Simulation summary

1. La in place of Ti at the interface of C49-TiSi2(010) on Si(001), 0.84×10¹⁴ per cm²: DFT (r2SCAN) (remark: the contact is strongly strained; an idealized interface; this method failed its lab check) dopant energy at the interface minus that in bulk C49-TiSi2 -3.95 eV
2. interstitial hydrogen atom at the interface of In0.25Ga0.75As grown on (001)-oriented GaAs, 1.56×10¹⁴ per cm²: hybrid DFT (HSE06) segregation energy from bulk GaAs -0.10 eV, segregation energy from bulk In0.25Ga0.75As 0.06 eV, solute energy within In0.25Ga0.75As referenced to that within GaAs -0.16 eV, shift of the VBO and CBO (In0.25Ga0.75As − GaAs) -0.03 eV